DFT results

Crystal, Symmetry, Functional, Result
Cd₄SnSe₅, "R-3m, #166", DFT-r2SCAN, volume per atom 23.8 Å^3/atom
Hf₄MnRu₃, "Pmmm, #47", DFT-r2SCAN, bulk elastic modulus 199 GPa
Y₃HfN₄, "Cmmm, #65", DFT-r2SCAN, volume per atom 13.7 Å^3/atom
C12H14FeN4O6, P-1, r2SCAN+rVV10, C11 40.0 GPa; C12 15.4 GPa; C13 19.3 GPa; C22 20.5 GPa; C23 12.7 GPa; C33 42.0 GPa